MgZrRhZn in F-43m by r²SCAN → rigidity modulus 44.7 GPa, Young's modulus E 120 GPa, Poisson's ratio 0.34, ρ 7.00 g/cc, bulk modulus (K) 123 GPa, A^U 0.69
Zr₂MoRu₅B₂ in #127 by r²SCAN → formation energy -0.60 eV per atom
Fd3̄m ScNi₂(110)/F4̄3m ZnS(110) interface by r²SCAN+rVV10 → shortest interatomic distance across the interface 2.17 angstrom, interface dipole Δ -0.436 eV
MnSiO₃ clinopyroxene by PBE+U → formation energy -2.71 eV per atom [experiment: MnSiO3 (rhodonite, P-1): formation enthalpy -1265 kJ/mol (298 K)]
TlMgNpBr₆ in #163 by HSE → calculated bandgap energy 3.79 eV
RbY₂CuS₄ in #63 by r²SCAN → specific heat at constant volume at 298 K 0.408 kJ/(kg K)
SrCa₂LaSe₄ in #10 by r²SCAN+rVV10 → lanthanum 5d occupation number per atom 2.1, lanthanum 4f occupation number per atom 0.2, centroid of the occupied La 4f PDOS (EF = 0) -3.33 eV, selenium 4p occupation number per atom 5.1, centroid of the occupied Se 4p PDOS (EF = 0) -4.23 eV
La₂Y₃Rh₂ in #12 by r²SCAN → product of resistivity and electron mean free path along the least favourable axis 24.1 ×10⁻¹⁶ Ω m², transport spin polarization -2 %
ScMgAuIn in #216 by r²SCAN → electronic density of states at the Fermi level N(EF) 0.31 per eV per atom
MgNiAs in Pnma by r²SCAN → magnesium electric field gradient (Vzz) -0.52 ×10²¹ V/m², asymmetry parameter of the electric field gradient at Mg 0.42, magnitude of CQ(Mg) 2.48 MHz, highest NQR transition frequency for Mg 0.720 MHz, nickel electric field gradient (Vzz) 3.24 ×10²¹ V/m², asymmetry parameter of the electric field gradient at Ni 0.09
CuGa2AsTe2 in I-4m2, As vacancy, in the growth that favours it most by r²SCAN+rVV10 with HSE06 band edges → formation energy (charge +1, Fermi level at VBM) 2.59 eV, formation energy (charge -3, Fermi level at VBM) 4.47 eV
half-Heusler ScNiBi in F-43m, Te on Bi's site, in the growth that favours it most by r²SCAN with HSE06 band edges → formation energy (charge +1, Fermi level at VBM) 0.21 eV, formation energy (charge 0, Fermi level at VBM) 0.45 eV
Na₂LiMnAs₂ in #72 by HSE → calculated spin-resolved band gap (one channel) 1.88 eV
Al₄Se₄BrClI₂ in #1, keeping the Al₄Te₄BrClI₂ lattice by vdW-DF2 (remark: doubtful) → harmonic average of the effective mass of holes over crystal directions 1.158 m0
Hf2ZrPd in P4/mmm by r²SCAN → volume per atom 20.2 Å³ per atom
Ti₃Rh₂In₃ in #189 by r²SCAN → high-energy cut-off of the phonon spectrum 36 meV